{"compound": "CdZn(CN2)2", "space_group": "I212121", "system": "temperature: 300", "method": "PET-OMAD, anharmonic (SCPH), at 300 K, on a structure that the potential relaxed and DFT didn't", "volume at 300 K by SCPH in a learned potential [Å³ per atom]": 14.80, "vibrational entropy at 300 K by SCPH in a learned potential [J/(mol K)]": 164.0}